## TiPd2Zn intermetallic (space group #139)
PBEsol+DMFT results
Sommerfeld parameter γ: 5.240 mJ/(mol K²)

## CaCm(PO4)2 (space group #2)
r2SCAN meta-GGA results
E above hull: 80 meV atom⁻¹
E_coh per atom: 5.82 eV per atom
density of states at the Fermi level: 0.41 per eV per atom
bare electronic specific heat coefficient γ: 1.17 ×10⁻⁴ k_B/K per atom
density ρ: 5.57 g/cm³
total magnetization: 6 μB per formula unit

## hcp Ag (space group #194)
DFT (PBEsol) results
S_298.15: 41.73 J/(mol K)
lab value: Ag (native silver, Fm-3m): standard entropy 42.55 J/(mol K) (298 K)

## In0.12Se0.88 glass
r2SCAN+rVV10 results
remark: a learned potential made the glass
vibrational contribution to the entropy at 300 K: 5.35 k_B per atom
energy of zero-point motion: 23.6 meV atom⁻¹